r²SCAN predicts that Mg2GaAl9 (space group #123) has a Ga 4s PDOS at E_F (states/eV/Ga atom) of 0.13, a Ga 4p PDOS at E_F (states/eV/Ga atom) of 0.25 and an Al 3p PDOS at E_F (states/eV/Al atom) of 0.28.
r²SCAN gives AgZn15 (space group #187) an Ag 4d PDOS at E_F (states/eV/Ag atom) of 0.022 and a Zn 3d PDOS at E_F (states/eV/Zn atom) of 0.004.
r²SCAN gives Sc3Pt3Zn2 (space group #193) a Sc 3d PDOS at E_F (states/eV/Sc atom) of 0.83, a Pt 5d PDOS at E_F (states/eV/Pt atom) of 0.13 and a Zn 3d PDOS at E_F (states/eV/Zn atom) of 0.007.
r²SCAN predicts that MoPd2Si3 (space group #26) has a Mo 4d PDOS at E_F (states/eV/Mo atom) of 0.53, a Pd 4d PDOS at E_F (states/eV/Pd atom) of 0.17 and a Si 3p PDOS at E_F (states/eV/Si atom) of 0.18.
r²SCAN predicts that Zn5Ga6 (space group #12) has a Zn 3d PDOS at E_F (states/eV/Zn atom) of 0.009, a Ga 4s PDOS at E_F (states/eV/Ga atom) of 0.071 and a Ga 4p PDOS at E_F (states/eV/Ga atom) of 0.28.
r²SCAN predicts that LaIrGeO (space group #129) has a La 5d PDOS at E_F (states/eV/La atom) of 0.072, a La 4f PDOS at E_F (states/eV/La atom) of 0.018, an Ir 5d PDOS at E_F (states/eV/Ir atom) of 0.28, a Ge 4s PDOS at E_F (states/eV/Ge atom) of 0.031, a Ge 4p PDOS at E_F (states/eV/Ge atom) of 0.22 and an O 2p PDOS at E_F (states/eV/O atom) of 0.029.
r²SCAN predicts that Ho3Rh9Sn3Si2 (space group P-62m) has a Ho 5d PDOS at E_F (states/eV/Ho atom) of 0.13, a Rh 4d PDOS at E_F (states/eV/Rh atom) of 0.17, a Sn 5s PDOS at E_F (states/eV/Sn atom) of 0.042, a Sn 5p PDOS at E_F (states/eV/Sn atom) of 0.12 and a Si 3p PDOS at E_F (states/eV/Si atom) of 0.091.
r²SCAN gives Hf3Ru4Ga (space group #47) a Hf 5d PDOS at E_F (states/eV/Hf atom) of 0.22, a Ru 4d PDOS at E_F (states/eV/Ru atom) of 0.25, a Ga 4s PDOS at E_F (states/eV/Ga atom) of 0.026 and a Ga 4p PDOS at E_F (states/eV/Ga atom) of 0.21.
r²SCAN predicts that ZrMn2Pt9 (space group #123) has a Zr 4d PDOS at E_F (states/eV/Zr atom) of 0.34, a Mn 3d PDOS at E_F (states/eV/Mn atom) of 0.23 and a Pt 5d PDOS at E_F (states/eV/Pt atom) of 0.76.
r²SCAN gives La4Re6O19 (space group #197) a La 5d PDOS at E_F (states/eV/La atom) of 0.017, a La 4f PDOS at E_F (states/eV/La atom) of 0.007, a Re 5d PDOS at E_F (states/eV/Re atom) of 0.28 and an O 2p PDOS at E_F (states/eV/O atom) of 0.036.
r²SCAN predicts that Hf5Ge2Sb2 (space group Cmce) has a Hf 5d PDOS at E_F (states/eV/Hf atom) of 0.55, a Ge 4s PDOS at E_F (states/eV/Ge atom) of 0.012, a Ge 4p PDOS at E_F (states/eV/Ge atom) of 0.096, a Sb 5s PDOS at E_F (states/eV/Sb atom) of 0.009 and a Sb 5p PDOS at E_F (states/eV/Sb atom) of 0.080.
r2SCAN+U gives Zn2FeIrO6 (space group P21/c) a Zn 3d PDOS at E_F (states/eV/Zn atom) of 0.008, a Fe 3d PDOS at E_F (states/eV/Fe atom) of 0.014, an Ir 5d PDOS at E_F (states/eV/Ir atom) of 0.58 and an O 2p PDOS at E_F (states/eV/O atom) of 0.074.
r²SCAN predicts that Nb3CrGa2C2 (space group P3m1) has a Nb 4d PDOS at E_F (states/eV/Nb atom) of 0.71, a Cr 3d PDOS at E_F (states/eV/Cr atom) of 0.62, a Ga 4s PDOS at E_F (states/eV/Ga atom) of 0.008, a Ga 4p PDOS at E_F (states/eV/Ga atom) of 0.11 and a C 2p PDOS at E_F (states/eV/C atom) of 0.060.
r²SCAN predicts that PdAg2Zn (space group #123) has a Pd 4d PDOS at E_F (states/eV/Pd atom) of 0.12, an Ag 4d PDOS at E_F (states/eV/Ag atom) of 0.026 and a Zn 3d PDOS at E_F (states/eV/Zn atom) of 0.004.
r²SCAN predicts that Sr2Al3Ge (space group Pmm2) has a Sr 4d PDOS at E_F (states/eV/Sr atom) of 0.41, an Al 3p PDOS at E_F (states/eV/Al atom) of 0.24, a Ge 4s PDOS at E_F (states/eV/Ge atom) of 0.020 and a Ge 4p PDOS at E_F (states/eV/Ge atom) of 0.14.
r2SCAN+rVV10 gives La2InSb (space group Cmcm) a La 5d PDOS at E_F (states/eV/La atom) of 0.66, a La 4f PDOS at E_F (states/eV/La atom) of 0.040, an In 5s PDOS at E_F (states/eV/In atom) of 0.005, an In 5p PDOS at E_F (states/eV/In atom) of 0.27, a Sb 5s PDOS at E_F (states/eV/Sb atom) of 0.001 and a Sb 5p PDOS at E_F (states/eV/Sb atom) of 0.057.
r²SCAN predicts that CaTi2S4 (space group #2) has a Ca 3d PDOS at E_F (states/eV/Ca atom) of 0.029, a Ti 3d PDOS at E_F (states/eV/Ti atom) of 0.58 and a S 3p PDOS at E_F (states/eV/S atom) of 0.045.
r²SCAN gives Mg11Cu4In9 (space group #65) a Cu 3d PDOS at E_F (states/eV/Cu atom) of 0.055, an In 5s PDOS at E_F (states/eV/In atom) of 0.096 and an In 5p PDOS at E_F (states/eV/In atom) of 0.48.
r²SCAN gives Ca5Mg4Ga (space group P4/mmm) a Ca 3d PDOS at E_F (states/eV/Ca atom) of 0.73, a Ga 4s PDOS at E_F (states/eV/Ga atom) of 0.028 and a Ga 4p PDOS at E_F (states/eV/Ga atom) of 0.64.
r²SCAN predicts that V10Ga6C (space group P-31m) has a V 3d PDOS at E_F (states/eV/V atom) of 0.95, a Ga 4s PDOS at E_F (states/eV/Ga atom) of 0.012, a Ga 4p PDOS at E_F (states/eV/Ga atom) of 0.12 and a C 2p PDOS at E_F (states/eV/C atom) of 0.034.
r²SCAN gives Sr5Mg19Si12 (space group P-62m) a Sr 4d PDOS at E_F (states/eV/Sr atom) of 0.054 and a Si 3p PDOS at E_F (states/eV/Si atom) of 0.11.
r²SCAN predicts that NbCoRh (space group #46) has a Nb 4d PDOS at E_F (states/eV/Nb atom) of 0.48, a Co 3d PDOS at E_F (states/eV/Co atom) of 0.65 and a Rh 4d PDOS at E_F (states/eV/Rh atom) of 0.41.
r²SCAN gives Mg2Zn3Ge (space group R-3m) a Zn 3d PDOS at E_F (states/eV/Zn atom) of 0.008, a Ge 4s PDOS at E_F (states/eV/Ge atom) of 0.039 and a Ge 4p PDOS at E_F (states/eV/Ge atom) of 0.38.
r²SCAN gives Zn2In3 (space group P63/mmc) a Zn 3d PDOS at E_F (states/eV/Zn atom) of 0.010, an In 5s PDOS at E_F (states/eV/In atom) of 0.10 and an In 5p PDOS at E_F (states/eV/In atom) of 0.34.